First-principles data

[r2SCAN meta-GGA] IrGe4 (P3121, No. 152): modulus of elasticity in shear = 69.3 GPa, elastic modulus (E) = 175 GPa, Poisson ratio (ν) = 0.26, ρ = 9.16 g/cm³, bulk modulus under hydrostatic loading = 123 GPa, universal elastic anisotropy index = 0.19